Q: What does DFT-r2SCAN give for W3ReO12 in Cm, monoclinic?
A: The conventional cell volume (32 atoms) is 441.2 Å³.

Q: What does DFT-r2SCAN give for Y4ZrAg5 in P4/mmm, tetragonal?
A: The conventional cell volume (Z = 1) is 230.6 Å³.

Task: estimate the DFT-r2SCAN result for InCuGa2O4 in P-6m2, hexagonal.
Answer: conventional cell volume (Z = 1) 94.75 Å³

Q: What does DFT-PBE give for Ba3Al5 in P63/mmc?
A: The conventional cell volume (Z = 2) is 468.2 Å³.

Task: estimate the DFT-HSE06 result for SrIr2SiGe in I4mm, tetragonal.
Answer: conventional cell volume (10 atoms) 182.2 Å³

Task: estimate the DFT-PBEsol result for LiVAs in P4/nmm, tetragonal.
Answer: conventional cell volume 90.48 Å³ and number of formula units Z 2

Task: estimate the DFT (LDA) result for MnSi2 in Fm-3m (remark: doubtful).
Answer: conventional cell volume (Z = 4) 155.3 Å³

Task: estimate the MACE-MPA-0 (machine-learned potential) result for WCuAl in Imma, orthorhombic.
Answer: conventional cell volume 162.9 Å³ and number of atoms in the cell 12

Task: estimate the DFT-r2SCAN result for Y6Se11 in Pm.
Answer: conventional cell volume (17 atoms) 404.9 Å³

Task: estimate the SCAN+rVV10 result for Sc2ZrAs3 in I4/mmm, tetragonal.
Answer: conventional cell volume (12 atoms) 242.3 Å³

Q: What does HSEsol give for rock-salt ZrC in Fm-3m?
A: The conventional cell volume (8 atoms) is 101.6 Å³.

Q: What does DFT-PBEsol give for BiMoN3 in C2/c, monoclinic?
A: The conventional cell volume is 640.8 Å³, the number of atoms in the cell is 40 and the volume per atom is 16.02 Å³.

Q: What does OFR2 give for TiCoNiAl in F-43m, cubic?
A: The conventional cell volume is 197.1 Å³ and the number of formula units Z is 4.

Q: What does DFT-r2SCAN give for MgMnPd in P4/nmm, tetragonal?
A: The conventional cell volume (12 atoms) is 190.6 Å³.

Q: What does DFT-r2SCAN give for WMoB in Fmmm?
A: The conventional cell volume is 292.8 Å³ and the number of atoms in the cell is 24.

Q: What does DFT-PBEsol give for SiO2 in Pna21?
A: The conventional cell volume is 180.4 Å³ and the number of formula units Z is 4.

Q: What does HSE06+D3 give for C2H4O2SSe in Pc, monoclinic?
A: The conventional cell volume (20 atoms) is 238.7 Å³.

Q: What does mBEEF give for YAu2Al in Fm-3m, cubic?
A: The conventional cell volume is 308.2 Å³, the number of atoms in the cell is 16 and the volume per atom is 19.26 Å³.

Q: What does DFT-r2SCAN give for MoAu in Pm-3m, cubic?
A: The conventional cell volume (Z = 1) is 33.24 Å³ and the volume per atom is 16.62 Å³.

Task: estimate the rev-vdW-DF2 result for Sn2TiS6 in C2/m, monoclinic.
Answer: conventional cell volume (18 atoms) 393.8 Å³

Q: What does PET-MAD-S 1.6 (machine-learned potential) give for Y2PBrCl2 in Pmmm, orthorhombic?
A: The conventional cell volume (Z = 1) is 167.8 Å³.

Q: What does DFT-PBEsol give for Zr5AlPb2 in I4/mcm, tetragonal?
A: The conventional cell volume is 693.4 Å³, the number of atoms in the cell is 32 and the volume per atom is 21.67 Å³.

Q: What does DFT-PBEsol give for Ba2TiTaO6 in Fm-3m, cubic?
A: The conventional cell volume (Z = 4) is 522.7 Å³.

Task: estimate the r2SCAN+rVV10 result for Hg2CdTeSe2 in Cmc21, orthorhombic.
Answer: conventional cell volume 737.8 Å³ and number of atoms in the cell 24

Q: What does r2SCAN+rVV10 give for CuCrBr4 in P2/m, monoclinic?
A: The conventional cell volume (Z = 1) is 145.3 Å³.

Task: estimate the MACE-MPA-0+D3(BJ) (machine-learned potential) result for CdO in P42/mnm, tetragonal.
Answer: conventional cell volume 139.4 Å³, number of atoms in the cell 8 and volume per atom 17.42 Å³

Task: estimate the DFT-r2SCAN result for CaY2Zn3 in P4/mmm, tetragonal.
Answer: conventional cell volume 139.1 Å³ and number of atoms in the cell 6

Task: estimate the DFT-r2SCAN result for CuZnAuF6 in C2/c, monoclinic.
Answer: conventional cell volume 476.6 Å³ and number of atoms in the cell 36

Task: estimate the r2SCAN+rVV10 result for Hg2CdZnTe4 in P-42m, tetragonal.
Answer: conventional cell volume 263.3 Å³ and number of atoms in the cell 8

Task: estimate the DFT-r2SCAN result for Ti12Al3Si in Pmmm, orthorhombic.
Answer: conventional cell volume 264.2 Å³, number of atoms in the cell 16 and volume per atom 16.51 Å³

Task: estimate the r2SCAN+D3(BJ) result for H2O in C2221, orthorhombic.
Answer: conventional cell volume 200.2 Å³ and number of atoms in the cell 24

Task: estimate the PET-OMat-S (machine-learned potential) result for AgTaWMo in Cmm2, orthorhombic.
Answer: conventional cell volume (Z = 2) 134.8 Å³